Calculated properties

LuMnFe2 [R3m]
functional: r2SCAN
total magnetic moment per formula unit: 1.34 μB